DFT results

With r2SCAN meta-GGA, we obtain for CaRuCuGe2 (I-4m2) a second-order elastic constant C11 of 156 GPa, a second-order elastic constant C12 of 57.1 GPa, a second-order elastic constant C13 of 79.2 GPa, a second-order elastic constant C33 of 143 GPa, a second-order elastic constant C44 of 58.2 GPa and a second-order elastic constant C66 of 44.5 GPa.